{"compound": "Ga2Mo", "space_group": "Fddd", "method": "r²SCAN+rVV10", "cell volume per atom [Å3/atom]": 15.0}
{"compound": "ordered Ga0.75Al0.25N", "space_group": "P3m1", "system": "-1.2% biaxial strain in the (0001) plane", "method": "GFN1-xTB (tight binding)", "cell volume per atom [Å3/atom]": 12.6}